SCAN+rVV10 predicts that Co7V3 (space group C2/m) (+0.5% equibiaxial strain in (100)) has an average DOS within approximately ±0.2 eV of the Fermi level of 0.832 states/eV per atom.